Calculated properties

Crystal; Symmetry; Functional; Electrons per atom (filled shells, Ba 5p); Band centre from the Fermi level (filled shells, Ba 5p) [eV]; Electrons per atom (filled shells, Zn 3d); Band centre from the Fermi level (filled shells, Zn 3d) [eV]
Zn3CaBa; No. 63; r²SCAN; 6.0; -13.89; 10; -7.38